Computed values

We ran r2SCAN on Y6Co2Ag (Immm, orthorhombic) and found that its partial DOS of Y 4d states at EF per eV and Y atom is 1.02, its partial DOS of Co 3d states at EF per eV and Co atom is 0.61 and its partial DOS of Ag 4d states at EF per eV and Ag atom is 0.081.
We ran r2SCAN+rVV10 on NaCuTeSe3 (P2_1/m, monoclinic) and found that its partial DOS of Cu 3d states at EF per eV and Cu atom is 0.22, its partial DOS of Te 5s states at EF per eV and Te atom is 0.001, its partial DOS of Te 5p states at EF per eV and Te atom is 0.082 and its partial DOS of Se 4p states at EF per eV and Se atom is 0.12.
When Sr2HfPd3Sb4 (P-4m2, tetragonal) is calculated with r2SCAN, the partial DOS of Sr 4d states at EF per eV and Sr atom is 0.26, the partial DOS of Hf 5d states at EF per eV and Hf atom is 1.89, the partial DOS of Pd 4d states at EF per eV and Pd atom is 0.16, the partial DOS of Sb 5s states at EF per eV and Sb atom is 0.022 and the partial DOS of Sb 5p states at EF per eV and Sb atom is 0.14.
When YPd2Ga (Pnma, orthorhombic) is calculated with r2SCAN, the partial DOS of Y 4d states at EF per eV and Y atom is 0.79, the partial DOS of Pd 4d states at EF per eV and Pd atom is 0.22, the partial DOS of Ga 4s states at EF per eV and Ga atom is 0.067 and the partial DOS of Ga 4p states at EF per eV and Ga atom is 0.66.
We ran r2SCAN on La2Ru2Ga (Cmce, orthorhombic) and found that its partial DOS of La 5d states at EF per eV and La atom is 0.54, its partial DOS of La 4f states at EF per eV and La atom is 0.046, its partial DOS of Ru 4d states at EF per eV and Ru atom is 0.51, its partial DOS of Ga 4s states at EF per eV and Ga atom is 0.027 and its partial DOS of Ga 4p states at EF per eV and Ga atom is 0.32.
When Gd2Ir2Cu (Immm) is calculated with r2SCAN, the partial DOS of Gd 5d states at EF per eV and Gd atom is 0.48, the partial DOS of Gd 4f states at EF per eV and Gd atom is 0.019, the partial DOS of Ir 5d states at EF per eV and Ir atom is 0.46 and the partial DOS of Cu 3d states at EF per eV and Cu atom is 0.19.
When YRu (P6_3/mmc, hexagonal) is calculated with r2SCAN, the partial DOS of Y 4d states at EF per eV and Y atom is 0.30 and the partial DOS of Ru 4d states at EF per eV and Ru atom is 0.35.
We ran r2SCAN on Sc3CoSi3 (C2/m, monoclinic) and found that its partial DOS of Sc 3d states at EF per eV and Sc atom is 0.59, its partial DOS of Co 3d states at EF per eV and Co atom is 0.57 and its partial DOS of Si 3p states at EF per eV and Si atom is 0.17.